DFT results

RhPd₈Ag₂ (space group C2/m, monoclinic); r²SCAN; Vzz(Rh) 1.37 ×10²¹ V/m²; EFG asymmetry (Rh) 0.74; Vzz(Ag) -0.68 ×10²¹ V/m²; EFG asymmetry (Ag) 0.62
perovskite-type CdVO₃; r2SCAN+U; Vzz(Cd) -6.23 ×10²¹ V/m²; EFG asymmetry (Cd) 0.41; Vzz(V) -3.23 ×10²¹ V/m²; EFG asymmetry (V) 0.73; V NQCC (absolute value) 4.06 MHz; position of the highest-frequency peak in the vanadium NQR spectrum 0.821 MHz
HfZn₁₂ (space group I4/mmm, tetragonal); r²SCAN; Vzz(Hf) -1.16 ×10²¹ V/m²; EFG asymmetry (Hf) 0.00; Hf NQCC (absolute value) 94.2 MHz; position of the highest-frequency peak in the hafnium NQR spectrum 20.2 MHz
Ba(H₂Se)(SeH)₂ (space group Pmc2₁, orthorhombic); r2SCAN+rVV10; Vzz(Ba) -6.33 ×10²¹ V/m²; EFG asymmetry (Ba) 0.75; Ba NQCC (absolute value) 36.1 MHz; position of the highest-frequency peak in the barium NQR spectrum 19.7 MHz
Rb₂TiBr₂Cl₄ (space group I4/mmm, tetragonal); r2SCAN+rVV10; Vzz(Rb) 0.69 ×10²¹ V/m²; EFG asymmetry (Rb) 0.00; Rb NQCC (absolute value) 2.22 MHz; position of the highest-frequency peak in the rubidium NQR spectrum 1.11 MHz; Vzz(Ti) 2.04 ×10²¹ V/m²; EFG asymmetry (Ti) 0.00
K₇NaZn₂O₆ (space group P-1, triclinic); r²SCAN; Vzz(Na) 1.31 ×10²¹ V/m²; EFG asymmetry (Na) 0.01; Na NQCC (absolute value) 3.29 MHz; position of the highest-frequency peak in the sodium NQR spectrum 1.65 MHz
K2InP2S7 (space group C2/m); r2SCAN+rVV10; Vzz(K) 0.46 ×10²¹ V/m²; EFG asymmetry (K) 0.74; K NQCC (absolute value) 0.669 MHz; position of the highest-frequency peak in the potassium NQR spectrum 0.364 MHz; Vzz(In) -6.78 ×10²¹ V/m²; EFG asymmetry (In) 0.36
Cs₅Nb₂S₄Cl₉ (space group Immm, orthorhombic); r2SCAN+rVV10; Vzz(Nb) 10.1 ×10²¹ V/m²; EFG asymmetry (Nb) 0.27; Nb NQCC (absolute value) 78.2 MHz; position of the highest-frequency peak in the niobium NQR spectrum 13.0 MHz; Vzz(S) 18.9 ×10²¹ V/m²; EFG asymmetry (S) 0.22
BaCuFeF7 (space group C2); r2SCAN+U; Vzz(Cu) 26.5 ×10²¹ V/m²; EFG asymmetry (Cu) 0.12; Cu NQCC (absolute value) 141 MHz; position of the highest-frequency peak in the copper NQR spectrum 70.7 MHz; Vzz(Fe) 0.62 ×10²¹ V/m²; EFG asymmetry (Fe) 0.76
NaSnBrCl₂ (space group P2₁/m, monoclinic); r2SCAN+rVV10; Vzz(Na) 1.15 ×10²¹ V/m²; EFG asymmetry (Na) 0.36; Na NQCC (absolute value) 2.90 MHz; position of the highest-frequency peak in the sodium NQR spectrum 1.48 MHz; Vzz(Sn) -10.6 ×10²¹ V/m²; EFG asymmetry (Sn) 0.59
V2Ni3Rh4 (space group C2/m); r²SCAN; Vzz(V) 1.07 ×10²¹ V/m²; EFG asymmetry (V) 0.80; V NQCC (absolute value) 1.34 MHz; position of the highest-frequency peak in the vanadium NQR spectrum 0.268 MHz
Sc₅Ir₆Al (space group Immm, orthorhombic); r²SCAN; Vzz(Al) -0.17 ×10²¹ V/m²; EFG asymmetry (Al) 0.37; Al NQCC (absolute value) 0.611 MHz; position of the highest-frequency peak in the aluminum NQR spectrum 0.179 MHz